Calculations on Tm2Mn12P7 in P-6 with DFT-r2SCAN yield an average Bader volume of Tm of 14.1 Å³, an average Bader volume of Mn of 11.3 Å³ and an average Bader volume of P of 18.1 Å³. With DFT-r2SCAN, we obtain for Na3In3IrO8 in R-3m a hole effective mass in the ab plane of 3.2 m₀ and a m*_h,∥c of 34 m₀.